We ran HSE06+D3 on Sb2Te3 (Pnma) and found that its volume of the conventional unit cell is 610.8 Å³, its number of formula units Z is 4 and its volume per atom is 30.54 Å³. When EuPdTl2 (Cmcm) is calculated with r²SCAN, the volume of the conventional unit cell (16 atoms) is 398.7 Å³. When MnNb4N5 (Pmm2) is calculated with r²SCAN, the volume of the conventional unit cell is 212.2 Å³, the number of atoms in the cell is 20 and the volume per atom is 10.61 Å³. When BaAl2O4 (R-3) is calculated with r²SCAN, the volume of the conventional unit cell (hexagonal axes) is 744.2 Å³ and the number of formula units Z is 6. When ReO2F3 (P2_1/c) is calculated with r²SCAN+rVV10, the volume of the conventional unit cell is 314.6 Å³, the number of atoms in the cell is 24 and the volume per atom is 13.11 Å³. We ran HSE06+D3 on Cd6(SH)S5Cl (Pmc2_1) and found that its volume of the conventional unit cell (Z = 2) is 655.2 Å³. When Sc3BiO6 (R3) is calculated with GGA-PBEsol, the volume of the conventional unit cell (hexagonal axes) is 375.9 Å³ and the number of atoms in the cell is 30. We ran r²SCAN on α-CuN3 and found that its volume of the conventional unit cell (Z = 8) is 403.5 Å³. When wurtzite HgTe (P6_3mc) is calculated with GGA-PBEsol, the volume of the conventional unit cell (4 atoms) is 138.5 Å³. We ran r²SCAN on Au2Si (Fm-3m) and found that its volume of the conventional unit cell is 214.4 Å³ and its number of formula units Z is 4. We ran GGA-PBEsol on Sn5GeN8 (Pm) and found that its volume of the conventional unit cell is 218.8 Å³, its number of formula units Z is 1 and its volume per atom is 15.63 Å³. We ran rev-vdW-DF2 on Hf2Bi (I4/mmm) and found that its volume of the conventional unit cell (12 atoms) is 281.4 Å³ and its volume per atom is 23.45 Å³. We ran LDA on Ti2ZrN3 (I4/mmm) and found that its volume of the conventional unit cell is 120.7 Å³ and its number of atoms in the cell is 12. When NbCuGa2 (P4/mmm) is calculated with r²SCAN, the volume of the conventional unit cell (4 atoms) is 58.64 Å³. When InGaZnO4 (R3m) is calculated with PET-OMat-S (machine-learned potential), the volume of the conventional unit cell (hexagonal axes) is 255.7 Å³ and the number of atoms in the cell is 21. When AlIn3Bi4 (P-43m) is calculated with GGA-PBE, the volume of the conventional unit cell is 306.7 Å³ and the number of formula units Z is 1. When KLaZr2Se6 (P4/mmm) is calculated with r²SCAN, the volume of the conventional unit cell (Z = 1) is 284.1 Å³ and the volume per atom is 28.41 Å³. We ran PBEsol+D3 on SiBiTe3 (P-31m) and found that its volume of the conventional unit cell (10 atoms) is 311.5 Å³. We ran PBE0 on InGa3P3Sb (P3m1) and found that its volume of the conventional unit cell is 189.4 Å³, its number of formula units Z is 1 and its volume per atom is 23.67 Å³. We ran vdW-DF3-opt1 on TiSiO4 (Cmmm) and found that its volume of the conventional unit cell (Z = 2) is 110.0 Å³. We ran r²SCAN+rVV10 on K2TiS3 (Imm2) and found that its volume of the conventional unit cell is 298.7 Å³ and its number of atoms in the cell is 12. We ran PBE+D3(BJ) on In2SSe2 (P-3m1) and found that its volume of the conventional unit cell (Z = 1) is 123.1 Å³. We ran GGA-PBEsol on Er4Co4B3C (Fmmm) and found that its volume of the conventional unit cell (Z = 4) is 736.5 Å³. When In3YSb2S6 (Cm) is calculated with r²SCAN, the volume of the conventional unit cell is 648.9 Å³ and the number of formula units Z is 2.